Simulation summary

Calculations on Ti3Sn (Cmcm) with PBEsol+DMFT yield a Sommerfeld constant of 10.584 mJ/(mol K²).
With r2SCAN+U+rVV10, we obtain for Cl3 V1 (P$\bar{1}$) a constant-volume heat capacity (Cv, 50 K) of 22.8 J/(mol K), a constant-volume heat capacity (Cv, 100 K) of 52.8 J/(mol K), a constant-volume heat capacity (Cv, 200 K) of 81.6 J/(mol K), a constant-volume heat capacity (Cv, 298 K) of 90.8 J/(mol K), a constant-volume heat capacity (Cv, 600 K) of 97.2 J/(mol K) and a constant-volume heat capacity (Cv, 1000 K) of 98.8 J/(mol K). As measured, Cl3 V1 (R-3) has a heat capacity of 93.2 J/(mol K) (single crystal, 298 K).
With DFT (r2SCAN), we obtain for Al2 Ba1 Ge1 La1 (Cmcm) an energy above the ground-state hull of 14 meV atom⁻¹, a cohesive energy per atom of 4.02 eV/atom, a density of states at the Fermi level of 0.38 per eV per atom, a bare electronic specific heat coefficient γ of 4.50 mJ/(mol K²) and a calculated density of 4.71 g/cm3.
Calculations on Cd1 Mg1 Se2 (P3m1) with r2SCAN+rVV10 yield a constant-volume heat capacity (Cv, 50 K) of 36.4 J/(mol K), a constant-volume heat capacity (Cv, 100 K) of 65.6 J/(mol K), a constant-volume heat capacity (Cv, 200 K) of 87.6 J/(mol K), a constant-volume heat capacity (Cv, 298 K) of 94.0 J/(mol K), a constant-volume heat capacity (Cv, 600 K) of 98.4 J/(mol K) and a constant-volume heat capacity (Cv, 1000 K) of 99.2 J/(mol K).
With r2SCAN+U, we obtain for Mn2 Ni1 O6 (P$\bar{3}$1m) a constant-volume heat capacity (Cv, 50 K) of 12.6 J/(mol K), a constant-volume heat capacity (Cv, 100 K) of 53.1 J/(mol K), a constant-volume heat capacity (Cv, 200 K) of 125.1 J/(mol K), a constant-volume heat capacity (Cv, 298 K) of 165.6 J/(mol K), a constant-volume heat capacity (Cv, 600 K) of 207.0 J/(mol K) and a constant-volume heat capacity (Cv, 1000 K) of 217.8 J/(mol K).
Calculations on Ac1 As1 (Fm$\bar{3}$m) with r2SCAN+rVV10, harmonic yield a ratio of the frequencies just above and just below the lowest phonon gap in r2SCAN (1 for a gapless spectrum) of 1, a DFT-r2SCAN zero point energy of 20.0 meV atom⁻¹ and a r2SCAN vibrational entropy at 298 K of 86.8 J/(mol K).
With DFT (r2SCAN), we obtain for Au2 Sn1 Sr5 (I4/mcm) an energy above the ground-state hull of 21 meV atom⁻¹, a cohesive energy per atom of 3.08 eV/atom, a density of states at the Fermi level of 0.62 per eV per atom, a bare electronic specific heat coefficient γ of 11.68 mJ/(mol K²), a calculated density of 5.68 g/cm3 and a heat of formation with spin-orbit effects included of -0.701 eV/atom.
With DFT (r2SCAN), we obtain for Ni3Cu (Pm-3m) a constant-volume heat capacity (Cv, 50 K) of 14.8 J/(mol K), a constant-volume heat capacity (Cv, 100 K) of 52.0 J/(mol K), a constant-volume heat capacity (Cv, 200 K) of 83.2 J/(mol K), a constant-volume heat capacity (Cv, 298 K) of 91.6 J/(mol K), a constant-volume heat capacity (Cv, 600 K) of 97.6 J/(mol K) and a constant-volume heat capacity (Cv, 1000 K) of 99.2 J/(mol K).
Calculations on Au2 Bi1 Ho5 (I4/mcm) with DFT (r2SCAN) (remark: 4f levels left out) yield an energy above the ground-state hull of 11 meV atom⁻¹, a density of states at the Fermi level of 0.78 per eV per atom, a bare electronic specific heat coefficient γ of 14.72 mJ/(mol K²), a calculated density of 11.26 g/cm3 and a heat of formation with spin-orbit effects included of -0.816 eV/atom.
With PBEsol+DMFT, we obtain for Cr1 Rh4 (I4/m) a Sommerfeld constant of 34.875 mJ/(mol K²).
With DFT (r2SCAN), we obtain for Cu1 Ga4 Rh5 (P4/mmm) an energy above the ground-state hull of 42 meV atom⁻¹, a cohesive energy per atom of 4.86 eV/atom, a density of states at the Fermi level of 0.30 per eV per atom, a bare electronic specific heat coefficient γ of 7.0 mJ/(mol K²) and a calculated density of 10.66 g/cm3.
With DFT (r2SCAN), we obtain for Al3 Cu2 Hf1 Ni1 Y2 (Amm2) an energy above the ground-state hull of 43 meV atom⁻¹, a cohesive energy per atom of 4.71 eV/atom, a density of states at the Fermi level of 0.67 per eV per atom, a bare electronic specific heat coefficient γ of 14.22 mJ/(mol K²), a calculated density of 6.47 g/cm3 and a heat of formation with spin-orbit effects included of -0.504 eV/atom.
With r2SCAN+rVV10, we obtain for a-Si$_{0.62}$B$_{0.22}$C$_{0.1}$N$_{0.06}$ (mass density 2.080 g cm⁻³) (remark: a learned potential made the glass) a vibrational entropy at room temperature of 1.95 k_B per atom and a zero-point energy of 80.6 meV atom⁻¹.
With PBEsol+DMFT, we obtain for C8 Si5 V3 (P3m1) a Sommerfeld constant of 18.61 mJ/(mol K²).
Calculations on Hf2Al (I4/mcm) with DFT (r2SCAN) yield an energy above the ground-state hull of 37 meV atom⁻¹, a cohesive energy per atom of 5.75 eV/atom, a density of states at the Fermi level of 0.87 per eV per atom, a bare electronic specific heat coefficient γ of 6.18 mJ/(mol K²), a calculated density of 10.5 g/cm3 and a heat of formation with spin-orbit effects included of -0.312 eV/atom. Experimentally, it has a density of 10.283 g/cm³ (X-ray).
With DFT (r2SCAN), we obtain for Rh3 Si4 Zr2 (Cmce) an energy above the ground-state hull of 0.0 meV atom⁻¹, a cohesive energy per atom of 6.15 eV/atom, a density of states at the Fermi level of 0.32 per eV per atom, a bare electronic specific heat coefficient γ of 6.66 mJ/(mol K²) and a calculated density of 7.44 g/cm3.
Calculations on Hg1 Pd7 (Fm$\bar{3}$m) with PBEsol+DMFT yield a Sommerfeld constant of 32.456 mJ/(mol K²).
With PBEsol+DMFT, we obtain for Ni7 Rh1 (Fm$\bar{3}$m) (-1.6% (001) biaxial strain) a Sommerfeld constant of 104.48 mJ/(mol K²).
Calculations on a-As$_{15}$Ge$_{25}$Te$_{60}$ with r2SCAN+rVV10 (remark: a learned potential made the glass) yield a vibrational entropy at room temperature of 5.56 k_B per atom and a zero-point energy of 21.2 meV atom⁻¹.
With DFT (r2SCAN), we obtain for C2 In1 Mg1 Ti4 (P$\bar{6}$m2) an energy above the ground-state hull of 21 meV atom⁻¹, a cohesive energy per atom of 5.42 eV/atom, a density of states at the Fermi level of 0.45 per eV per atom, a bare electronic specific heat coefficient γ of 8.56 mJ/(mol K²) and a calculated density of 4.82 g/cm3.
With DFT (r2SCAN), we obtain for Mo1 Ta1 V4 (F$\bar{4}$3m) an energy above the ground-state hull of 20 meV atom⁻¹, a cohesive energy per atom of 5.48 eV/atom, a density of states at the Fermi level of 0.26 per eV per atom, a bare electronic specific heat coefficient γ of 3.60 mJ/(mol K²), a calculated density of 9.16 g/cm3 and a heat of formation with spin-orbit effects included of -0.103 eV/atom.
With PBEsol+DMFT, we obtain for Hf1 N5 Ti2 V2 (R3m) a Sommerfeld constant of 31.17 mJ/(mol K²).
Calculations on Mo8Si15As (P4mm) with a learned potential, harmonic, at constant volume, without any electrons' part, on a structure that the potential relaxed and DFT didn't yield a harmonic phonon heat capacity at 298 K calculated with a machine-learned potential of 511 J/(mol K).
With DFT (r2SCAN), we obtain for ScRh4CuAl2 (P4/mmm) an energy above the ground-state hull of 12 meV atom⁻¹, a cohesive energy per atom of 5.50 eV/atom, a density of states at the Fermi level of 0.37 per eV per atom, a bare electronic specific heat coefficient γ of 7.04 mJ/(mol K²) and a calculated density of 8.62 g/cm3.
With r2SCAN+rVV10, we obtain for orthorhombic MoO$_3$ a static-lattice bulk modulus of 41 GPa, a heat capacity at constant pressure (T = 300 K) of 72.8 J/(mol K) and a specific heat (300 K) of 0.506 J g⁻¹ K⁻¹. Experiment gives it a heat capacity of 17.92 cal/(mol K) (298 K).
With DFT (r2SCAN), we obtain for Ba2 Ir1 Pt1 Sr6 (Fm$\bar{3}$m) an energy above the ground-state hull of 71 meV atom⁻¹, a cohesive energy per atom of 3.03 eV/atom, a density of states at the Fermi level of 0.84 per eV per atom, a bare electronic specific heat coefficient γ of 19.8 mJ/(mol K²), a calculated density of 4.44 g/cm3 and a heat of formation with spin-orbit effects included of -0.239 eV/atom.
With DFT (r2SCAN), we obtain for Ag1 Ba1 Sr3 (Pm$\bar{3}$m) an energy above the ground-state hull of 30 meV atom⁻¹, a cohesive energy per atom of 2.15 eV/atom, a density of states at the Fermi level of 0.82 per eV per atom, a bare electronic specific heat coefficient γ of 9.70 mJ/(mol K²) and a calculated density of 3.29 g/cm3.
Calculations on Ni1 Pd8 Pt1 (Cmmm) with PBEsol+DMFT yield a Sommerfeld constant of 62.18 mJ/(mol K²).
Calculations on HfZr9Sn2 (P4/mmm) with DFT (r2SCAN) yield an energy above the ground-state hull of 47 meV atom⁻¹, a cohesive energy per atom of 5.58 eV/atom, a density of states at the Fermi level of 1.10 per eV per atom, a bare electronic specific heat coefficient γ of 31.0 mJ/(mol K²), a calculated density of 7.56 g/cm3 and a heat of formation with spin-orbit effects included of -0.243 eV/atom.
With DFT (r2SCAN), we obtain for As1 Co2 P1 Zr4 (Pm) an energy above the ground-state hull of 25 meV atom⁻¹, a cohesive energy per atom of 5.69 eV/atom, a density of states at the Fermi level of 0.65 per eV per atom, a bare electronic specific heat coefficient γ of 12.16 mJ/(mol K²) and a calculated density of 7.10 g/cm3.
Calculations on Ge3 Lu1 Ni1 (Cmmm) with DFT (r2SCAN) yield an energy above the ground-state hull of 6 meV atom⁻¹, a cohesive energy per atom of 4.65 eV/atom, a density of states at the Fermi level of 0.25 per eV per atom, a bare electronic specific heat coefficient γ of 2.90 mJ/(mol K²) and a calculated density of 8.66 g/cm3.
With PBEsol+DMFT, we obtain for Ir1 Mo2 Si3 (P4/mmm) (+2% (110) biaxial strain) a Sommerfeld constant of 10.458 mJ/(mol K²).